First-principles data

- Y4TeSSe4 (Cm): mBEEF cell volume 597.7 Å³, number of atoms in the cell 20, volume per atom 29.89 Å³
- Cd2Zn2Te3Se (C2): r2SCAN meta-GGA cell volume (16 atoms) 481.0 Å³
- Ta3V3Se4 (Amm2): r²SCAN+rVV10 cell volume (Z = 2) 358.0 Å³
- tetragonal CrCu₂NSc (P4/mmm, No. 123): PET-OMat-S (machine-learned potential) cell volume 63.28 Å³, number of atoms in the cell 5
- V5Se4 (I4/m): r2SCAN meta-GGA cell volume 287.2 Å³, number of formula units Z 2, volume per atom 15.96 Å³
- rhombohedral BBrCd₂ClO₃Tl (R3, No. 146): DFT (PBEsol) cell volume (hexagonal axes, 27 atoms) 673.8 Å³
- cubic CaO₈Rh₄Zn (F-43m, No. 216): MACE-MPA-0 (machine-learned potential) cell volume (56 atoms) 687.6 Å³, volume per atom 12.28 Å³
- tetragonal NaPZn (P4/nmm, No. 129): vdW-DF3-opt2 cell volume 111.2 Å³, number of atoms in the cell 6
- rhombohedral B₄N₅Sc (R3m, No. 160): SevenNet-0 (machine-learned potential) cell volume (hexagonal axes, 30 atoms) 213.6 Å³, volume per atom 7.122 Å³
- monoclinic ordered In₀.₂₅Ga₀.₂₅Al₀.₅P (Pm, No. 6): PET-MAD-S 1.6 (machine-learned potential) cell volume (16 atoms) 346.7 Å³
- rhombohedral ordered Mg₀.₄Hg₀.₆S₀.₂Te₀.₈ (R3m, No. 160): r²SCAN+SOC cell volume (hexagonal axes, 30 atoms) 979.0 Å³
- hexagonal AsLa₂Te (P6₃/mmc, No. 194): r2SCAN meta-GGA cell volume (8 atoms) 258.0 Å³, volume per atom 32.25 Å³
- Mg2BiBr (R-3m): r2SCAN meta-GGA cell volume (hexagonal axes, Z = 6) 694.1 Å³
- C40 CrSi₂ (P6₂22, No. 180): r2SCAN meta-GGA cell volume (Z = 3) 104.3 Å³
- Ni2AuAgSn4 (P2/m): WC cell volume 155.3 Å³, number of atoms in the cell 8
- hexagonal C₂TiV (P-6m2, No. 187): r2SCAN meta-GGA cell volume (4 atoms) 44.79 Å³, volume per atom 11.20 Å³
- monoclinic ordered BaMg₀.₅Cd₀.₅ZnSe₃ (C2/m, No. 12): DFT (PBEsol) cell volume (24 atoms) 598.5 Å³
- In5Ga2As3Bi4 (R3m): DFT (PBEsol) cell volume (hexagonal axes, Z = 3) 1339 Å³
- cubic ordered GaSb₀.₇₅P₀.₂₅ (P-43m, No. 215): DFT-LDA cell volume (8 atoms) 204.7 Å³
- monoclinic Ba₃Nb₄O₂₁Ti₄ (C2/c, No. 15): r2SCAN meta-GGA cell volume 1672 Å³, number of formula units Z 4
- hexagonal HgRbSb (P6₃/mmc, No. 194): r²SCAN+rVV10 cell volume 216.4 Å³, number of atoms in the cell 6
- orthorhombic ZnGeN2 (Pna21): SevenNet-l3i5+D3(BJ) (machine-learned potential) cell volume (16 atoms) 183.8 Å³
- SnSi3 (P-4m2): DFT (PBEsol) cell volume 186.2 Å³, number of formula units Z 2
- tetragonal Ni₅Pt₄ (I4/m, No. 87): r2SCAN meta-GGA cell volume 236.6 Å³, number of atoms in the cell 18
- rhombohedral K₂O₁₂Os₃Rh (R-3m, No. 166): r2SCAN meta-GGA cell volume (hexagonal axes, 54 atoms) 767.9 Å³
- orthorhombic EuF₇HfLi (Cmcm, No. 63): r2SCAN meta-GGA cell volume (Z = 4) 518.0 Å³
- bcc Ni: DFT (PBE) cell volume (2 atoms) 21.98 Å³
- rhombohedral ordered GeSe₀.₂₅S₀.₇₅ (R3m, No. 160): MACE-MPA-0 (machine-learned potential) cell volume (hexagonal axes) 522.9 Å³, number of atoms in the cell 24
- hexagonal CGeTaV (P6₃mc, No. 186): DFT (PBE) cell volume (8 atoms) 105.5 Å³
- cubic Li₃PS₄ (P-43m, No. 215): PET-OMAD-S (machine-learned potential) cell volume 153.6 Å³, number of atoms in the cell 8
- monoclinic Cd₅MgO₆ (Cm, No. 8): DFT (PBE) cell volume 388.7 Å³, number of formula units Z 2
- monoclinic CdCu₂GeS₃Te (Cm, No. 8): r2SCAN meta-GGA cell volume (16 atoms) 348.0 Å³